First-principles data

We ran PBE+D3 on fluorite calcium fluoride and found that its volume of the conventional unit cell (Z = 4) is 167.1 Å³.
When hexagonal Sr3GeO (#194) is calculated with HSE06 hybrid DFT, the volume of the unit cell is 260.6 Å³ and the number of atoms in the cell is 10.
When orthorhombic HfAg (#51) is calculated with r2SCAN meta-GGA, the unit cell volume is 76.97 Å³ and the number of formula units Z is 2.
When LN-type zinc metatitanate is calculated with r²SCANh, the conventional cell volume (hexagonal axes) is 306.4 Å³ and the number of formula units Z is 6.
When Pr8V4O15(AsO4)4Se (P1) is calculated with r2SCAN meta-GGA, the cell volume is 719.5 Å³, the number of atoms in the cell is 48 and the volume per atom is 14.99 Å³.
We ran r²SCAN+rVV10 on orthorhombic Cs2Mg3Te4 (#72) and found that its cell volume (Z = 4) is 1345 Å³.
When rhombohedral BaMgAu2 (#166) is calculated with DFT (PBEsol), the unit cell volume (hexagonal axes, 12 atoms) is 312.3 Å³ and the volume per atom is 26.02 Å³.
When K2CaCdBiSb (I212121) is calculated with DFT (PBEsol), the cell volume is 826.6 Å³, the number of atoms in the cell is 24 and the volume per atom is 34.44 Å³.
When Si5C3 (P-43m) is calculated with optB88-vdW, the unit-cell volume is 104.4 Å³ and the number of atoms in the cell is 8.
When monoclinic TaNb2VP4 (#8) is calculated with DFT (PBEsol), the conventional cell volume (16 atoms) is 238.3 Å³.
We ran r2SCAN meta-GGA on L12 Mn3Rh (Pm-3m) and found that its volume of the conventional unit cell is 56.20 Å³ and its number of atoms in the cell is 4.
We ran DFT (PBEsol) on NaC (I41/acd) and found that its conventional cell volume is 564.0 Å³ and its number of formula units Z is 16.
When Ag2In (I41/amd) is calculated with PET-OMat-S (machine-learned potential), the volume of the unit cell (Z = 8) is 471.2 Å³.
When hexagonal Ca2Mg6Ge3 (#189) is calculated with r2SCAN meta-GGA, the cell volume V is 260.0 Å³ and the number of atoms in the cell is 11.
We ran HISS+SOC on rhombohedral Rh4Bi4Se3S (#146) and found that its volume of the unit cell (hexagonal axes) is 732.2 Å³ and its number of atoms in the cell is 36.
We ran r²SCAN+rVV10 on rhombohedral SnSb2Se2Te2 (#160) and found that its conventional cell volume (hexagonal axes, Z = 3) is 627.4 Å³ and its volume per atom is 29.88 Å³.
When orthorhombic Ge2N2O (#36) is calculated with MACE-MPA-0 (machine-learned potential), the volume of the conventional unit cell (20 atoms) is 283.1 Å³.
When Sc6Ru4Ir (Imm2) is calculated with HSE06 hybrid DFT, the unit cell volume (22 atoms) is 388.2 Å³.
When rhombohedral Cs2PtHg (#160) is calculated with r2SCAN meta-GGA, the conventional cell volume (hexagonal axes, 12 atoms) is 564.7 Å³.
We ran DFT (PBEsol) on tetragonal cadmium germanium nitride (#119) and found that its unit-cell volume (8 atoms) is 160.3 Å³ and its volume per atom is 20.03 Å³.
When rhombohedral Ag4CuS2 (#166) is calculated with DFT (PBEsol), the unit-cell volume (hexagonal axes) is 364.4 Å³, the number of atoms in the cell is 21 and the volume per atom is 17.35 Å³.
We ran r²SCAN+rVV10 on triclinic Cd2Be3Se4S (#1) and found that its cell volume is 406.6 Å³ and its number of atoms in the cell is 20.
We ran DFT (PBEsol) on sulvanite-type copper tantalum sulfide (#215) and found that its cell volume V (8 atoms) is 160.6 Å³ and its volume per atom is 20.08 Å³.
When tetragonal SnGe2SeTe2 (#139) is calculated with r2SCAN meta-GGA, the cell volume V is 322.7 Å³ and the number of formula units Z is 2.